First-principles data

r2SCAN meta-GGA gives Y5NiAu4 in P4/mmm a shortest Y–Ni bond length of 2.98 Å and a shortest Y–Au bond length of 3.09 Å.
r2SCAN meta-GGA predicts that NiPdCuZn in F-43m has a shortest Ni–Cu bond length of 2.53 Å, a shortest Pd–Cu bond length of 2.53 Å and a shortest Pd–Zn bond length of 2.53 Å.
r2SCAN meta-GGA predicts that MgNiPd₄Ga₂ in No. 123 has a shortest Ni–Pd bond length of 2.63 Å, a shortest Pd–Ga bond length of 2.63 Å and a shortest Mg–Pd bond length of 2.69 Å.
r2SCAN+rVV10 predicts that Ba₃TlBr in No. 11 has a shortest Ba–Br bond length of 3.42 Å and a shortest Ba–Tl bond length of 3.48 Å.
r2SCAN meta-GGA predicts that La2Ir3ZnSb4 in P-4m2 has a shortest Ir–Sb bond length of 2.60 Å, a shortest Zn–Sb bond length of 2.69 Å and a shortest La–Ir bond length of 3.47 Å.
r2SCAN+U gives Ca₅MnO₆ in No. 12 a shortest Mn–O bond length of 2.31 Å and a shortest Ca–O bond length of 2.35 Å.
r2SCAN meta-GGA gives ordered Sr₀.₅Ca₀.₅Mg₂Pt in No. 38 a shortest Mg–Pt bond length of 2.72 Å, a shortest Sr–Pt bond length of 3.11 Å and a shortest Ca–Pt bond length of 3.13 Å.
r2SCAN meta-GGA predicts that Pd₂GeAs in No. 26 has a shortest Pd–As bond length of 2.50 Å and a shortest Pd–Ge bond length of 2.51 Å.
r2SCAN meta-GGA predicts that PdCu4Au in P21/m has a dNN(Cu–Cu) of 2.42 Å, a shortest Pd–Cu bond length of 2.55 Å and a shortest Cu–Au bond length of 2.57 Å.
r2SCAN+rVV10 predicts that K₃AgAu₂Cl₉ in No. 164 has a shortest Au–Cl bond length of 2.50 Å, a shortest Ag–Cl bond length of 2.55 Å and a shortest K–Cl bond length of 3.50 Å.
r2SCAN meta-GGA predicts that BaMgAgAl in R3m has a shortest Mg–Ag bond length of 2.76 Å, a shortest Mg–Al bond length of 2.82 Å and a shortest Ba–Ag bond length of 3.32 Å.
r2SCAN+rVV10 predicts that C12H8O10P2W2 in P-1 has a shortest H–C bond length of 1.09 Å, a shortest C–O bond length of 1.15 Å, a shortest H–P bond length of 1.41 Å and a shortest W–C bond length of 2.00 Å.
r2SCAN meta-GGA predicts that Y2HfSi2 in P4/mbm has a dNN(Si–Si) of 2.50 Å, a shortest Hf–Si bond length of 2.86 Å and a shortest Y–Si bond length of 2.94 Å.
r2SCAN meta-GGA predicts that CaAu₅Al in No. 119 has a shortest Au–Al bond length of 2.64 Å, a dNN(Au–Au) of 2.80 Å and a shortest Ca–Au bond length of 3.02 Å.
r2SCAN meta-GGA gives TiFeGe in I4/mmm a shortest Fe–Ge bond length of 2.54 Å and a shortest Ti–Ge bond length of 2.60 Å.
r2SCAN meta-GGA gives CaAu₄Al in No. 63 a shortest Au–Al bond length of 2.50 Å, a dNN(Au–Au) of 2.79 Å and a shortest Ca–Au bond length of 3.02 Å.
r2SCAN meta-GGA gives Cs₂IrO₂F₄ in No. 12 a shortest Ir–O bond length of 1.78 Å, a shortest Ir–F bond length of 1.96 Å and a shortest Cs–F bond length of 3.15 Å.
r2SCAN meta-GGA predicts that Sr₈RhGa₂ in No. 12 has a shortest Sr–Rh bond length of 3.12 Å and a shortest Sr–Ga bond length of 3.23 Å.
r2SCAN meta-GGA predicts that Ag₅Al₂ in No. 2 has a shortest Ag–Al bond length of 2.74 Å.
r2SCAN+U+rVV10 gives Ga₂CrCl₈ in No. 12 a shortest Ga–Cl bond length of 2.13 Å and a shortest Cr–Cl bond length of 2.42 Å.
r2SCAN meta-GGA gives Ba₃Cu₃Ga₈ in No. 71 a shortest Cu–Ga bond length of 2.45 Å, a shortest Ba–Cu bond length of 3.32 Å and a dNN(Ba–Ba) of 3.63 Å.
r2SCAN meta-GGA gives Sr₂AgPuO₆ in No. 12 a shortest Pu–O bond length of 1.99 Å, a shortest Ag–O bond length of 2.32 Å and a shortest Sr–O bond length of 2.48 Å.
r2SCAN meta-GGA gives Pd₈Si₂Bi in No. 12 a shortest Pd–Si bond length of 2.41 Å and a shortest Pd–Bi bond length of 2.76 Å.
r2SCAN+rVV10 gives Rb3VTe2S2 in Fmm2 a shortest V–S bond length of 2.12 Å, a shortest V–Te bond length of 2.54 Å and a shortest Rb–S bond length of 3.27 Å.